Within DFT (PBEsol), CsCl-type AlCo is found to have a unit cell volume (2 atoms) of 22.43 Å³ and a volume per atom of 11.22 Å³. bcc Fe (space group Im-3m, cubic) was studied in OFR2, where its unit cell volume (2 atoms) equals 21.88 Å³.